Simulation summary

| Crystal | Space group | Theory | Density of states within about 0.4 eV of the Fermi level [states/eV per atom] |
|---|---|---|---|
| tetragonal In2CuGa | P4/mmm, #123 | HISS | 0.355 |